At the r2SCAN+rVV10 level, LuSbO4 (P2/c) shows a unit cell volume of 146.8 Å³ and a number of formula units Z of 2.
At the MACE-MPA-0 (machine-learned potential) level, Ga-III (I4/mmm) shows a unit cell volume (2 atoms) of 37.59 Å³.